Rb2U2O7 (P21/c), electrons by r2SCAN+SOC => (PF/τ)_max (300 K) 7.6 ×10¹⁰ W/(m K² s), (PF/τ)_max (600 K) 11 ×10¹⁰ W/(m K² s), (PF/τ)_max (900 K) 11 ×10¹⁰ W/(m K² s)
hexagonal HgS (P63/m), positive charge carriers (holes) by r2SCAN+SOC (remark: The undoped crystal's own electrons and holes change the coefficient by 10 μV/K or more up to 10¹⁸ per cm³ at 300 K, up to 10¹⁹ at 600 K and up to 10²⁰ at 900 K, and the second set's often at heavier doping and lower temperature too. Those values, of which some even have their sign reversed, hang on the gap, and on giving electrons and holes the same relaxation time. r2SCAN usually makes a gap too narrow. HSE06 gives these bands a gap of 0.67 eV) => (PF/τ)_max (300 K) 5.6 ×10¹⁰ W/(m K² s), (PF/τ)_max (600 K) 11 ×10¹⁰ W/(m K² s), (PF/τ)_max (900 K) 15 ×10¹⁰ W/(m K² s)
orthorhombic HfO2 (Pbca), electrons in the conduction band by r2SCAN+SOC => (PF/τ)_max (300 K) 5.1 ×10¹⁰ W/(m K² s), (PF/τ)_max (600 K) 14 ×10¹⁰ W/(m K² s)
Pd2Si (P-62m), holes by r2SCAN+SOC (remark: The undoped crystal's own electrons and holes change the coefficient by 10 μV/K or more up to 10²¹ per cm³ at 300 K, up to 10²¹ at 600 K and up to 10²¹ at 900 K, and the second set's often at heavier doping and lower temperature too. Those values hang on the overlap, and on giving electrons and holes the same relaxation time. HSE06 gives these bands no gap) => (PF/τ)_max (300 K) 1.1 ×10¹⁰ W/(m K² s), (PF/τ)_max (600 K) 4.5 ×10¹⁰ W/(m K² s), (PF/τ)_max (900 K) 9.5 ×10¹⁰ W/(m K² s)
BiSbTe2S (R3m), electrons by r2SCAN+SOC (remark: The undoped crystal's own electrons and holes change the coefficient by 10 μV/K or more up to 10¹⁸ per cm³ at 300 K, up to 10¹⁹ at 600 K and up to 10¹⁹ at 900 K, and the second set's often at heavier doping and lower temperature too. Those values hang on the gap, and on giving electrons and holes the same relaxation time. r2SCAN usually makes a gap too narrow. HSE06 gives these bands a gap of 0.05 eV) => maximum power factor divided by relaxation time at 600 K with a Seebeck coefficient magnitude of at least 100 μV/K 7.9 ×10¹⁰ W/(m K² s), maximum power factor divided by relaxation time at 900 K with a Seebeck coefficient magnitude of at least 100 μV/K 18 ×10¹⁰ W/(m K² s)
KPrS2 (R-3m), holes by r2SCAN+SOC => maximum power factor divided by relaxation time at room temperature with a Seebeck coefficient magnitude of at least 100 μV/K 6.5 ×10¹⁰ W/(m K² s)
orthorhombic Al4CaBaO8 (Imm2), positive charge carriers (holes) by r2SCAN+SOC (remark: The holes are so heavy that they may hop rather than move in bands, which the calculation assumes) => (PF/τ)_max (300 K) 11 ×10¹⁰ W/(m K² s), (PF/τ)_max (600 K) 17 ×10¹⁰ W/(m K² s), (PF/τ)_max (900 K) 19 ×10¹⁰ W/(m K² s)
ThGeO4 (I41/a), electrons by r2SCAN+SOC => (PF/τ)_max (300 K) 12 ×10¹⁰ W/(m K² s), (PF/τ)_max (600 K) 22 ×10¹⁰ W/(m K² s), (PF/τ)_max (900 K) 29 ×10¹⁰ W/(m K² s)
trigonal RhSeF (P3m1), electrons in the conduction band by r2SCAN+SOC (remark: The undoped crystal's own electrons and holes change the coefficient by 10 μV/K or more up to 10¹⁸ per cm³ at 900 K, and the second set's often at heavier doping and lower temperature too. Those values hang on the gap, and on giving electrons and holes the same relaxation time. r2SCAN usually makes a gap too narrow. HSE06 gives these bands a gap of 1.67 eV) => maximum power factor divided by relaxation time at room temperature with a Seebeck coefficient magnitude of at least 100 μV/K 8.5 ×10¹⁰ W/(m K² s)
tetragonal Ti2Sr3O5F4 (I4/mmm), electrons in the conduction band by r2SCAN+SOC => (PF/τ)_max (300 K) 22 ×10¹⁰ W/(m K² s), (PF/τ)_max (600 K) 50 ×10¹⁰ W/(m K² s), (PF/τ)_max (900 K) 72 ×10¹⁰ W/(m K² s)
tetragonal CdMgGe2As4 (I-4), electrons in the conduction band by r2SCAN+SOC => (PF/τ)_max (300 K) 5.8 ×10¹⁰ W/(m K² s), (PF/τ)_max (600 K) 23 ×10¹⁰ W/(m K² s), (PF/τ)_max (900 K) 48 ×10¹⁰ W/(m K² s)
monoclinic SrBa5Te6 (C2/m), electrons in the conduction band by r2SCAN+SOC => (PF/τ)_max (300 K) 10 ×10¹⁰ W/(m K² s), (PF/τ)_max (600 K) 27 ×10¹⁰ W/(m K² s), (PF/τ)_max (900 K) 45 ×10¹⁰ W/(m K² s)
KTlO2 (R-3m), electrons by r2SCAN+SOC => (PF/τ)_max (300 K) 2.3 ×10¹⁰ W/(m K² s), (PF/τ)_max (600 K) 6.4 ×10¹⁰ W/(m K² s), (PF/τ)_max (900 K) 11 ×10¹⁰ W/(m K² s)
orthorhombic Ag3PS4 (Pmn21), electrons in the conduction band by HSE06+SOC => maximum power factor divided by relaxation time at 900 K with a Seebeck coefficient magnitude of at least 100 μV/K 10 ×10¹⁰ W/(m K² s)
NiHf2S4 (Cm), electrons by HSE06+SOC => (PF/τ)_max (300 K) 16 ×10¹⁰ W/(m K² s), (PF/τ)_max (600 K) 36 ×10¹⁰ W/(m K² s), (PF/τ)_max (900 K) 60 ×10¹⁰ W/(m K² s)
rhombohedral ZnMgTeSe (R3m), electrons in the conduction band by HSE06+SOC => maximum power factor divided by relaxation time at room temperature with a Seebeck coefficient magnitude of at least 100 μV/K 1.6 ×10¹⁰ W/(m K² s), maximum power factor divided by relaxation time at 600 K with a Seebeck coefficient magnitude of at least 100 μV/K 4.5 ×10¹⁰ W/(m K² s)
4H-Ge (P63/mmc), electrons in the conduction band by r2SCAN+SOC (remark: The undoped crystal's own electrons and holes change the coefficient by 10 μV/K or more up to 10¹⁹ per cm³ at 600 K and up to 10¹⁹ at 900 K, and the second set's often at heavier doping and lower temperature too. Those values hang on the gap, and on giving electrons and holes the same relaxation time. r2SCAN usually makes a gap too narrow) => (PF/τ)_max (300 K) 24 ×10¹⁰ W/(m K² s), (PF/τ)_max (600 K) 72 ×10¹⁰ W/(m K² s), (PF/τ)_max (900 K) 130 ×10¹⁰ W/(m K² s)
monoclinic AuGeP (C2), electrons in the conduction band by HSE06+SOC => (PF/τ)_max (300 K) 15 ×10¹⁰ W/(m K² s), (PF/τ)_max (600 K) 47 ×10¹⁰ W/(m K² s), (PF/τ)_max (900 K) 81 ×10¹⁰ W/(m K² s)
trigonal Ba3Se2S (P-3m1), electrons in the conduction band by HSE06+SOC => (PF/τ)_max (300 K) 10 ×10¹⁰ W/(m K² s), (PF/τ)_max (600 K) 29 ×10¹⁰ W/(m K² s), (PF/τ)_max (900 K) 52 ×10¹⁰ W/(m K² s)
triclinic RhPS4 (P-1), electrons in the conduction band by r2SCAN+SOC (remark: The undoped crystal's own electrons and holes change the coefficient by 10 μV/K or more up to 10¹⁸ per cm³ at 900 K, and the second set's often at heavier doping and lower temperature too. Those values hang on the gap, and on giving electrons and holes the same relaxation time. r2SCAN usually makes a gap too narrow. HSE06 gives these bands a gap of 2.11 eV) => (PF/τ)_max (300 K) 14 ×10¹⁰ W/(m K² s), (PF/τ)_max (600 K) 27 ×10¹⁰ W/(m K² s), (PF/τ)_max (900 K) 33 ×10¹⁰ W/(m K² s)
tetragonal AgYF4 (P4/mmm), positive charge carriers (holes) by r2SCAN+SOC (remark: The holes are so heavy that they may hop rather than move in bands, which the calculation assumes) => (PF/τ)_max (300 K) 9.0 ×10¹⁰ W/(m K² s), (PF/τ)_max (600 K) 7.3 ×10¹⁰ W/(m K² s), (PF/τ)_max (900 K) 6.3 ×10¹⁰ W/(m K² s)
FeGa3 (P42/mnm), electrons by r2SCAN+SOC (remark: The undoped crystal's own electrons and holes change the coefficient by 10 μV/K or more up to 10¹⁹ per cm³ at 600 K and up to 10²⁰ at 900 K, and the second set's often at heavier doping and lower temperature too. Those values hang on the gap, and on giving electrons and holes the same relaxation time. HSE06 gives these bands a gap of 0.94 eV) => (PF/τ)_max (300 K) 10 ×10¹⁰ W/(m K² s), (PF/τ)_max (600 K) 28 ×10¹⁰ W/(m K² s), (PF/τ)_max (900 K) 40 ×10¹⁰ W/(m K² s)
orthorhombic SnCu2S3 (Cmc21), positive charge carriers (holes) by r2SCAN+SOC (remark: The undoped crystal's own electrons and holes change the coefficient by 10 μV/K or more up to 10¹⁹ per cm³ at 300 K, up to 10²⁰ at 600 K and up to 10²⁰ at 900 K, and the second set's often at heavier doping and lower temperature too. Those values, of which some even have their sign reversed, hang on the gap, and on giving electrons and holes the same relaxation time. r2SCAN usually makes a gap too narrow. HSE06 gives these bands a gap of 0.70 eV) => (PF/τ)_max (300 K) 12 ×10¹⁰ W/(m K² s), (PF/τ)_max (600 K) 33 ×10¹⁰ W/(m K² s), (PF/τ)_max (900 K) 48 ×10¹⁰ W/(m K² s)
C12H12CdCl2N2O2 (P-1), holes by r2SCAN+SOC => (PF/τ)_max (300 K) 6.0 ×10¹⁰ W/(m K² s), (PF/τ)_max (600 K) 7.8 ×10¹⁰ W/(m K² s), (PF/τ)_max (900 K) 8.2 ×10¹⁰ W/(m K² s)
spinel ZnY2Se4, electrons in the conduction band by r2SCAN+SOC (remark: The undoped crystal's own electrons and holes change the coefficient by 10 μV/K or more up to 10¹⁸ per cm³ at 600 K and up to 10¹⁹ at 900 K, and the second set's often at heavier doping and lower temperature too. Those values hang on the gap, and on giving electrons and holes the same relaxation time. r2SCAN usually makes a gap too narrow. HSE06 gives these bands a gap of 0.91 eV) => (PF/τ)_max (300 K) 1.8 ×10¹⁰ W/(m K² s), (PF/τ)_max (600 K) 5.0 ×10¹⁰ W/(m K² s), (PF/τ)_max (900 K) 9.0 ×10¹⁰ W/(m K² s)
monoclinic Be2MgSe3 (Cc), electrons in the conduction band by HSE06+SOC => (PF/τ)_max (300 K) 6.0 ×10¹⁰ W/(m K² s), (PF/τ)_max (600 K) 20 ×10¹⁰ W/(m K² s), (PF/τ)_max (900 K) 36 ×10¹⁰ W/(m K² s)
orthorhombic SnCuBiS4 (Imma), electrons in the conduction band by r2SCAN+SOC (remark: The undoped crystal's own electrons and holes change the coefficient by 10 μV/K or more up to 10¹⁹ per cm³ at 300 K, up to 10²⁰ at 600 K and up to 10²⁰ at 900 K, and the second set's often at heavier doping and lower temperature too. Those values hang on the overlap, and on giving electrons and holes the same relaxation time. r2SCAN can close a real gap. HSE06 gives these bands a gap of 0.29 eV) => maximum power factor divided by relaxation time at 900 K with a Seebeck coefficient magnitude of at least 100 μV/K 20 ×10¹⁰ W/(m K² s)
Ba3Mg2Cu2Sb4 (P-3m1), holes by HSE06+SOC => (PF/τ)_max (300 K) 2.5 ×10¹⁰ W/(m K² s), (PF/τ)_max (600 K) 7.4 ×10¹⁰ W/(m K² s), (PF/τ)_max (900 K) 14 ×10¹⁰ W/(m K² s)
monoclinic SrSi7N10 (Pc), electrons in the conduction band by r2SCAN+SOC => (PF/τ)_max (300 K) 2.8 ×10¹⁰ W/(m K² s), (PF/τ)_max (600 K) 7.2 ×10¹⁰ W/(m K² s), (PF/τ)_max (900 K) 13 ×10¹⁰ W/(m K² s)
Li2CdSiO4 (Pmn21), holes by r2SCAN+SOC => (PF/τ)_max (300 K) 24 ×10¹⁰ W/(m K² s), (PF/τ)_max (600 K) 36 ×10¹⁰ W/(m K² s), (PF/τ)_max (900 K) 36 ×10¹⁰ W/(m K² s)
InAsSe3 (Cmc21), electrons by HSE06+SOC => (PF/τ)_max (300 K) 10 ×10¹⁰ W/(m K² s), (PF/τ)_max (600 K) 34 ×10¹⁰ W/(m K² s), (PF/τ)_max (900 K) 62 ×10¹⁰ W/(m K² s)
CaLaBiTe (R3m), holes by HSE06+SOC => maximum power factor divided by relaxation time at room temperature with a Seebeck coefficient magnitude of at least 100 μV/K 2.6 ×10¹⁰ W/(m K² s)